Computed values

When a monoclinic SrNb2O6(010)/tetragonal BaSrTi2O6(100) [perovskite (110)] stack is calculated with r²SCAN+rVV10 with HSE06 band edges, the valence offset (film less substrate) is -0.69 eV and the conduction offset (film less substrate) is 0.52 eV.
When orthorhombic nickel zirconium telluride NiZrTe2 (Pmna) is calculated with DFT (r2SCAN), the density is 6.48 g/cm³, the cohesive energy is 4.52 eV/atom and the states at Fermi level is 0.19 per eV per atom.
When Ru4CuAl5 (P4/mmm) is calculated with DFT (r2SCAN), the shear modulus is 109 GPa, the Young's modulus is 277 GPa, the Poisson ratio is 0.27, the density is 7.57 g/cm³, the hydrostatic bulk modulus is 198 GPa and the universal anisotropy index is 0.17.
We ran DFT (r2SCAN) on orthorhombic Ba-Tl-In compound Ba2TlIn (Amm2) and found that its permittivity at 633 nm (ε1) is 0.28 and its permittivity at 633 nm (ε2) is 21.